Simulation summary

1. NiGaGe (space group R-3m): r2SCAN plasma frequency 7.06 eV, root mean square (RMS) electron velocity on the Fermi surface 9.56 ×10⁵ m/s, ρ0 × λ 9.77 ×10⁻¹⁶ Ω m², lowest plasma frequency ωp 6.76 eV, plasma frequency along the direction where it is highest 7.20 eV, ρ × λ (best axis) 9.28 ×10⁻¹⁶ Ω m²